Calculations on CaCo₂Si₂ (I4/mmm) with r2SCAN meta-GGA yield a magnetic moment of 0.00 μB per atom. With r2SCAN meta-GGA, we obtain for Tl₂Mn₂TiSe₄ (C2/m) a magnetic moment of 0.00 μB per atom. Calculations on CuZn₂₃Mo₇TcN₃₂ (Cm) with HSEsol yield a magnetic moment of 0.00 μB per atom. Calculations on Sc₃ZrO₆ (P2₁/m) with r2SCAN meta-GGA yield a magnetic moment of 0.00 μB per atom. With r2SCAN+U, we obtain for BaNp4O12 (C2/m) a magnetic moment of 0.00 μB per atom. With r2SCAN meta-GGA, we obtain for BaTiIrO₆ (P312) a magnetic moment of 0.00 μB per atom. With r2SCAN meta-GGA, we obtain for VCoNiAl (F4̄3m) a magnetic moment of 0.75 μB per atom. Calculations on FePd₄Ni₇ (P2/m) with GGA-PBEsol yield a magnetic moment of 0.74 μB per atom. With r2SCAN meta-GGA, we obtain for ZrFeIrGa (F4̄3m) a magnetic moment of 0.00 μB per atom. With r2SCAN+U, we obtain for Fr2CrCl5·4H2O (C2/c) a magnetic moment of 0.15 μB per atom. Calculations on Hg₃SeS₂ (Cc) with vdW-DF-cx yield a magnetic moment of 0.00 μB per atom. Calculations on Ca₃VO₄ (P2/c) with r2SCAN meta-GGA yield a magnetic moment of 0.00 μB per atom. Calculations on Ba₁₀CuZn₄W₅O₃₀ (P1̄) with r2SCAN+U yield a magnetic moment of 0.02 μB per atom. Calculations on AcFePdH6 (P-6m2) with r2SCAN meta-GGA yield a magnetic moment of 0.00 μB per atom. Calculations on PdPt₂Au (P4/mmm) with r2SCAN meta-GGA (remark: the magnetic order is undecided) yield a magnetic moment of 0.20 μB per atom. Calculations on SrY₃Te₄ (P6₃mc) with r2SCAN+rVV10 yield a magnetic moment of 0.00 μB per atom.